Formula	Space group	System	Theory	Remark	Result
Rb2PtO6H6	R-3, no. 148	-	r²SCAN	-	minimum oxygen–hydrogen bond distance d_min 0.97 Å; minimum platinum–oxygen bond distance d_min 2.03 Å; minimum rubidium–oxygen bond distance d_min 2.86 Å
Zn3CdMg3O7	R3m, no. 160	neutral magnesium monovacancy (site 1 of 3), 42-atom simulation cell	DSH	-	calculated maximum bandgap in the neighbourhood of the Fermi energy 1.259 eV; calculated E_gap (HOMO-LUMO) 0.732 eV; net spin magnetic moment per cell 2 Bohr magnetons; largest on-site spin moment 0.774 Bohr magnetons
Ga2TeSeS	Cc, no. 9	-	r²SCAN	-	non-SOC r2SCAN band gap 0.96 eV
Bi2S6O21	P-1, no. 2	oxygen monovacancy, Wyck. 2i, x/a = 0.23, y/b = 0.7, z/c = 0.03	DD-RSH-CAM	further charges may be stable	acceptor ionization energy (0/−) 5.68 eV; E_CBM - E(0/−) 2.72 eV